Calculated properties

Formula, Symmetry, Theory, Plasma frequency [eV], Rms Fermi velocity [×10⁵ m/s], Resistivity times mean free path [×10⁻¹⁶ Ω m²], Lowest plasma frequency [eV], Highest plasma frequency [eV], Resistivity times mean free path along best axis [×10⁻¹⁶ Ω m²]
Al2InLa2, No. 127, r²SCAN, 2.73, 2.84, 21.4, 2.56, 2.80, 20.6
Mn6ScAs4, No. 187, r²SCAN, 2.08, 2.36, 29.2, 1.77, 2.59, 19.6
MnMo4Ta5, No. 123, r²SCAN, 6.59, 7.44, 8.81, 5.62, 7.03, 7.79
RhPt3Sb8, R-3, r²SCAN, 3.17, 5.92, 31.0, 3.10, 3.30, 28.8
VTi2C2, No. 12, r²SCAN, 2.60, 2.84, 22.0, 2.07, 3.13, 17.8
Fe3VSi4, No. 146, r²SCAN, 1.29, 1.27, 40.8, 1.07, 1.39, 35.3
ScEuAs, No. 139, r²SCAN, 1.93, 2.58, 35.8, 1.44, 2.13, 30.4
Pd3MgCa2Ge4, No. 115, r²SCAN, 5.15, 6.62, 12.7, 4.16, 5.57, 10.8